1. GeSi3O8 in Immm, #71, +1.5% biaxial strain in the (001) plane, other dimensions held: DFT-r2SCAN calculated band-gap energy 4.3 eV
2. K3Au3Sb2 in R-3m: DFT-PBE calculated band-gap energy 1.1 eV